Within DFT-r2SCAN, Sr2TmTaO6 (space group P21/c) (at 300 K) is found to have a lattice thermal conductivity of 3.4 W/(m K), a κ_lat without phonon-isotope scattering of 3.4 W/(m K), a polycrystalline lattice thermal conductivity (100 nm grain size) of 2.6 W/(m K), a thermal diffusivity due to phonons of 1.4 mm²/s, a volumetric heat capacity at constant volume of 2.45 MJ/(m³ K) and a heat-capacity-weighted anharmonic phonon linewidth as a percentage of frequency of 2.9.

Within r2SCAN+rVV10, orthorhombic CuDyBaTe3 (space group Cmcm) (at T = 300 K) is found to have a phonon thermal conductivity along the a axis of 2.5 W/(m K), a κL along b of 1.0 W/(m K) and a c-axis phonon thermal conductivity kph of 1.3 W/(m K).

Within DFT-r2SCAN, orthorhombic ScGe2 (space group Cmcm) (at T = 600 K) (remark: metallic, and in good metals electrons carry most of the heat; by r2SCAN, their part is 38 W/(m K) at 300 K; the lattice part leaves out scattering by electrons, so may be too high) is found to have a lattice thermal conductivity of 3.3 W/(m K), a κ_lat without phonon-isotope scattering of 3.4 W/(m K), a polycrystalline lattice thermal conductivity (100 nm grain size) of 2.5 W/(m K), a thermal diffusivity due to phonons of 1.5 mm²/s, a volumetric heat capacity at constant volume of 2.22 MJ/(m³ K) and a heat-capacity-weighted anharmonic phonon linewidth as a percentage of frequency of 4.0.

monoclinic ZrCe2Ca3N6 (space group C2/m) (at T = 300 K) was studied in DFT-r2SCAN, where its lattice thermal conductivity equals 6.2 W/(m K), its κ_lat without phonon-isotope scattering equals 6.2 W/(m K), its polycrystalline lattice thermal conductivity (100 nm grain size) equals 4.1 W/(m K), its thermal diffusivity due to phonons equals 2.6 mm²/s, its volumetric heat capacity at constant volume equals 2.36 MJ/(m³ K) and its heat-capacity-weighted anharmonic phonon linewidth as a percentage of frequency equals 3.4.

tetragonal MoAlInO6 (space group P42nm) (at T = 300 K) was studied in DFT-r2SCAN, where its phonon thermal conductivity along the a axis equals 8.2 W/(m K), its κL along b equals 8.2 W/(m K) and its c-axis phonon thermal conductivity kph equals 6.7 W/(m K).

tetragonal SiSe2 (space group I-42d) (at T = 300 K) was studied in r2SCAN+rVV10, where its lattice thermal conductivity equals 6.8 W/(m K), its κ_lat without phonon-isotope scattering equals 7.1 W/(m K), its polycrystalline lattice thermal conductivity (100 nm grain size) equals 4.5 W/(m K), its thermal diffusivity due to phonons equals 4.7 mm²/s, its volumetric heat capacity at constant volume equals 1.44 MJ/(m³ K) and its heat-capacity-weighted anharmonic phonon linewidth as a percentage of frequency equals 0.66.

monoclinic MgCaLiSiN3 (space group C2/m) (at T = 600 K) was studied in DFT-r2SCAN, where its phonon thermal conductivity along the a axis equals 3.5 W/(m K), its κL along b equals 2.8 W/(m K) and its c-axis phonon thermal conductivity kph equals 3.3 W/(m K).

Ag2As2Se5 (space group C2/m) (at 300 K) was studied in r2SCAN+rVV10 (remark: metallic, and in good metals electrons carry most of the heat; the lattice part leaves out scattering by electrons, so may be too high), where its lattice thermal conductivity equals 0.93 W/(m K), its κ_lat without phonon-isotope scattering equals 0.94 W/(m K), its polycrystalline lattice thermal conductivity (100 nm grain size) equals 0.80 W/(m K), its thermal diffusivity due to phonons equals 0.60 mm²/s, its volumetric heat capacity at constant volume equals 1.56 MJ/(m³ K) and its heat-capacity-weighted anharmonic phonon linewidth as a percentage of frequency equals 5.7.